DFT results

Calculations on CaCd₂NpO₆ (No. 146) with r2SCAN yield an electron density of states mass of 5.6 m_e, an effective density of conduction states at 300 K of 3.3e+20 per cm³, a distance to the next conduction band of its spin of 0.08 eV, a distance to the conduction bottom of the other spin of 0.11 eV, a hole density of states mass of 37 m_e and an effective density of valence states at 300 K of 5.7e+21 per cm³.
With r2SCAN+U, we obtain for NaFe₃V₃O₁₂ (No. 1) an electron density of states mass of 7.7 m_e, an effective density of conduction states at 300 K of 5.3e+20 per cm³, a distance to the next conduction band of its spin of 0.03 eV, a distance to the conduction bottom of the other spin of 0.08 eV, a hole mass of 34 m_e and a hole density of states mass of 9.6 m_e.
With r2SCAN+rVV10, we obtain for Ga₂Te₂S (No. 44) an electron density of states mass of 0.60 m_e, an effective density of conduction states at 300 K of 1.2e+19 per cm³, a distance to the next conduction band of 0.25 eV, a hole mass of 0.61 m_e, a hole density of states mass of 1.1 m_e and an effective density of valence states at 300 K of 2.7e+19 per cm³.
With r2SCAN+U+rVV10, we obtain for KCdCoCl₅ (No. 15) an electron density of states mass of 5.4 m_e, an effective density of conduction states at 300 K of 3.1e+20 per cm³, a distance to the next conduction band of its spin of 0.00 eV, a hole mass of 4.1 m_e, a hole density of states mass of 3.7 m_e and an effective density of valence states at 300 K of 1.8e+20 per cm³.
With r2SCAN, we obtain for K₂B₁₂F₁₂·2H₂O (No. 14) an electron density of states mass of 0.75 m_e, an effective density of conduction states at 300 K of 1.6e+19 per cm³, a distance to the next conduction band of 0.58 eV, a hole density of states mass of 26 m_e, an effective density of valence states at 300 K of 3.3e+21 per cm³ and a distance to the next valence band of 0.00 eV.
With r2SCAN, we obtain for BeCN2 (I-42d) an electron density of states mass of 1.5 m_e, an effective density of conduction states at 300 K of 4.8e+19 per cm³, a distance to the next conduction band of 0.58 eV, a hole mass of 1.9 m_e, a hole density of states mass of 6.3 m_e and an effective density of valence states at 300 K of 4e+20 per cm³.
Calculations on FrBi2Cl7 (Cmmm) with r2SCAN+rVV10 yield an electron density of states mass of 0.57 m_e, an effective density of conduction states at 300 K of 1.1e+19 per cm³, a distance to the next conduction band of 0.54 eV, a hole mass of 0.53 m_e, a hole density of states mass of 0.79 m_e and an effective density of valence states at 300 K of 1.8e+19 per cm³.
Calculations on Li₄NpS₅ (No. 87) with r2SCAN yield an electron density of states mass of 3.3 m_e, an effective density of conduction states at 300 K of 1.5e+20 per cm³, a distance to the next conduction band of its spin of 0.07 eV, a hole mass of 2.3 m_e, a hole density of states mass of 8.0 m_e and an effective density of valence states at 300 K of 5.7e+20 per cm³.